First-principles data

With DFT-r2SCAN, we obtain for CdAl₄As₄S (R3m, #160) an average volume per atom of 23.3 Å³/atom.
Experiment gives FeAl2O4 (Fd-3m) a formation enthalpy of -1947.7 kJ/mol (hercynite, 298 K). With optB88-vdW, we obtain for FeAl2O4 (Fd-3m) a formation energy of -2.69 eV/atom.
Calculations on C₆H₈CaO₇ (C2/m, #12) with r2SCAN+rVV10 yield a ⟨V_Bader⟩(Ca) of 11.4 Å³, a ⟨V_Bader⟩(H) of 2.9 Å³, a ⟨V_Bader⟩(C) of 9.4 Å³ and a ⟨V_Bader⟩(O) of 16.4 Å³.
With DFT-r2SCAN, we obtain for Nb₂Ir₂InSb (I4̄2d, #122) an averaged Nb self-IFC of 215 N/m, an averaged Ir self-IFC of 250 N/m, an averaged In self-IFC of 175 N/m and an averaged Sb self-IFC of 217 N/m.
Calculations on LiSr2NTe (P4/mmm) with DFT-PBEsol yield an average volume per atom of 23.0 Å³/atom.
Calculations on Mg₃BN₃ (P4/mmm, #123) (+3% biaxial strain in the (001) plane) with PET-OMat-S (machine-learned potential) yield a frequency of the lowest Γ-point optical mode (negative values denote imaginary frequencies) of 151.1 cm⁻¹.
With DFT-HSE06, we obtain for Bi₅Nb₂O₁₂ (C2/m, #12) a largest sphere-integrated Nb moment magnitude of 0.20 μB.
With DFT-r2SCAN, we obtain for AlTa₄S₈ (P6₃/mmc, #194) a main component V_zz of the EFG tensor at Al of -0.81 ×10²¹ V/m², an electric field gradient asymmetry η at the aluminum nucleus of 0.00, an Al NQCC (absolute value) of 2.87 MHz and a highest Al NQR frequency of 0.861 MHz.
With r2SCAN+rVV10, we obtain for Cu₃Au (111) on top of Zr-terminated CaZrO₃ (010) (remark: this method failed a lab check: a work of adhesion's change between two substrates) a work of separation of 1.13 J/m^2, an adhesion work (no more than twice the surface energy of the metal) of 1.13 J/m^2 and a wetting angle of 108 deg.
Calculations on the KGd₂H₂S₂ (011̄8) surface (R3̄m, #166) with DFT-r2SCAN yield a vacuum work function of 2.28 eV.
Calculations on CO2 (Pnma) (at 0.5 GPa) with HSE06+D3 yield a m_e* of 0.74 m_0.
With r2SCAN+rVV10 with HSE06 band edges, we obtain for Cr (110) on top of CaWO₄ (001) an electron Schottky barrier of 1.15 eV.
Calculations on TbMnO₄ (I4₁/amd, #141) with r2SCAN+U yield a density of states effective mass for electrons of 6.7 m_0, a conduction-band effective DOS at 300 K of 4.4e+20 cm⁻³, an E(next same-spin CB) − E(lowest CB) of 0.46 eV, an effective mass of a hole (m*_h) of 5.0 m_0, a hole DOS effective mass of 4.5 m_0 and a VB effective density of states at 300 K of 2.4e+20 cm⁻³.
With r2SCAN+rVV10 shifted to the HSE06 gap, we obtain for C₁₆H₂₁BrO (P2₁, #4) a RI (long-wavelength limit) of 1.70, an ε_inf of 2.88, an optical constant n at 589 nm of 1.73, a Δn(λ → ∞) of 0.217, a birefringence Δn at 589 nm of 0.245 and an Abbe number of 31.
Calculations on the Bi₂O₃ (210) surface (Pbca, #61) with DFT-PBEsol yield a surface ionisation energy of 5.03 eV.
Calculations on Rh2NbIn (Fm-3m) with DFT-r2SCAN yield a plasma frequency of 3.51 eV, an rms electron group velocity at E_F of 2.90 ×10⁵ m/s, a ρ·λ of 12.2 ×10⁻¹⁶ Ω m² and a degree of transport spin polarisation of 24 %.